First-principles data

Q: What does DFT (r2SCAN) give for K$_6$Si$_2$O$_7$ (space group P2$_1$/c, #14)?
A: The density is 2.63 g/cm^3, the signed distance to the hull of all other phases (positive above) is -27 meV atom⁻¹ and the cohesive energy per atom is 4.66 eV atom⁻¹.